Compound	Symmetry	System	Theory	Remark	Result	experiment
AlMoZr	Cmcm	-	r2SCAN	-	density 6.61 g/cm³; energy above competing phases 23 meV/atom; cohesive energy 5.34 eV/atom; states at Fermi level 0.70 per eV per atom	-
Ag2HgS4Sn	Pmn21	positive charge carriers (holes)	r2SCAN with spin–orbit coupling	The undoped crystal's own electrons and holes change the coefficient by 10 μV/K or more up to 10¹⁹ per cm³ at 600 K and up to 10¹⁹ at 900 K, and the second set's often at heavier doping and lower temperature too. Those values, of which some even have their sign reversed, hang on the gap, and on giving electrons and holes the same relaxation time. r2SCAN usually makes a gap too narrow. HSE06 gives these bands a gap of 1.04 eV	Seebeck coefficient at 600 K (doping 1e+18 per cm³) 44 μV/K; Seebeck coefficient at 600 K (doping 1e+19 per cm³) 401 μV/K; Seebeck coefficient at 600 K (doping 1e+20 per cm³) 236 μV/K; Seebeck coefficient at 600 K (doping 1e+21 per cm³) 120 μV/K	-
NiPSe4	C2/m	-	r2SCAN+rVV10	metallic, and in good metals electrons carry most of the heat	bulk over shear modulus 2.01; longitudinal sound speed 3.54 km/s; transverse sound speed 1.94 km/s; mean sound speed 2.16 km/s; Debye temperature 236 K; minimum lattice thermal conductivity 0.56 W/(m K)	-
C14H16O3S	P-1	-	r2SCAN+rVV10 shifted to the HSE06 gap	-	refractive index at 589 nm (at 48° from a) 1.59; refractive index at 589 nm (at 47° from c) 1.80; refractive index at 589 nm (at 42° from a) 1.91	-
Ba2Ga6O11	Pnnm	start: r²SCAN	G0W0@r2SCAN	-	least direct gap by G0W0 from r2SCAN 5.40 eV; excess of the least direct gap over the band gap by G0W0 from r2SCAN 0.11 eV	-
Li2MoO4	R-3	-	HSEsol	-	static dielectric constant 5	static permittivity 5.61 (rhombohedral, ceramic, microwave frequency, 95.7% dense, cold sintered)
BaPdSe3Y	P21/m	-	r2SCAN+rVV10	-	width of hyperbolic range 0.35 eV; mean interband ε2 from 800 to 2500 nm 2.6	-
SrGe2	P63mc	-	r2SCAN	-	electrons per atom (filled shells, Ge 4s) 1.5; band centre from the Fermi level (filled shells, Ge 4s) -9.15 eV; electrons per atom (filled shells, Ge 4p) 3.1; band centre from the Fermi level (filled shells, Ge 4p) -3.43 eV	-
F4Zr	P21/c	-	r2SCAN	-	field gradient Vzz (Zr) 2.49 ×10²¹ V/m²; field gradient's asymmetry (Zr) 0.94; quadrupole coupling size (Zr) 10.6 MHz; highest NQR line (Zr) 2.84 MHz	-
Fr3Co2Br8	R-3m	-	r2SCAN+U+rVV10	-	plasma frequency 0.99 eV; rms Fermi velocity 1.42 ×10⁵ m/s; resistivity times mean free path 81.9 ×10⁻¹⁶ Ω m²; lowest plasma frequency 0.21 eV; highest plasma frequency 1.21 eV; resistivity times mean free path along best axis 56.1 ×10⁻¹⁶ Ω m²	-
As2B3Sb	P-4m2	-	PBEsol	without LO-TO splitting	highest zone-center phonon frequency 692 cm⁻¹	-
BrO3Rb	R3m	mobile electrons	HSE06 with spin–orbit coupling	-	highest power factor over relaxation time (with a coefficient of at least 100 microvolt per K, 300 K) 4.0 ×10¹⁰ W/(m K² s); highest power factor over relaxation time (with a coefficient of at least 100 microvolt per K, 600 K) 20 ×10¹⁰ W/(m K² s)	-